Calculations on LaNiSi2 [Cmcm] with phonons alone in r2SCAN, at 300 K yield an electron MFP at 300 K of 6.9 nm and a resistivity due to electron-phonon scattering at 300 K of 23.59 uOhm cm.